Calculated properties

Calculations on Na<sub>3</sub>OsO<sub>5</sub> (P3<sub>1</sub>21) with DFT (r2SCAN) yield an average Bader volume of Na of 8.4 Å³, an average Bader volume of Os of 11.3 Å³ and an average Bader volume of O of 16.1 Å³.
Calculations on a Se-on-S substitution (next to 2 Cd and 2 Zn) in CdZn<sub>2</sub>S<sub>3</sub> (P31m) (1 in 18) with DD-PBE0 yield a computed widest DOS gap near the Fermi level E<sub>F</sub> of 2.990 eV and a computed highest occupied to lowest unoccupied eigenvalue gap of 2.990 eV.